DFT results

Within HSE06, a native oxygen interstitial (O_i) in YB3O6 (Ibam) (remark: further charges may be stable) is found to have a (0/-1) defect level above the top of the valence band of 1.68 eV, a (0/-1) defect level below the bottom of the conduction band of 5.25 eV, a (-1/-2) defect level above the top of the valence band of 2.08 eV and a (-1/-2) defect level below the bottom of the conduction band of 4.85 eV.